Simulation summary

- eulytine-type BGO (Bi4Ge3O12): r2SCAN isochoric heat capacity (50 K) 93 J/(mol K), isochoric heat capacity (100 K) 192 J/(mol K), isochoric heat capacity (200 K) 308 J/(mol K), isochoric heat capacity (298 K) 369 J/(mol K), isochoric heat capacity (600 K) 439 J/(mol K), isochoric heat capacity (1000 K) 460 J/(mol K) [observed: heat capacity = 374 J/(mol K) (eulytine, single crystal, 300 K)]